Calculated properties

1. Mg3Cd5S5Te3 (space group P3m1), on the lattice of Mg3Zn5S5Te3: M06-2X calculated Eg (direct) 2.789 eV